Computed values

In₂SeS (space group #8) by rev-vdW-DF2 → volume of the conventional unit cell 203.4 Å³, number of formula units Z 2, volume per atom 25.43 Å³